When SrPtIrO$_6$ (P312, trigonal) (temp. 300 K) is calculated with r2SCAN meta-GGA, the phonon frequency below which 50% of the heat is carried is 67 1/cm and the phonon frequency below which 90% of the heat is carried is 156 1/cm.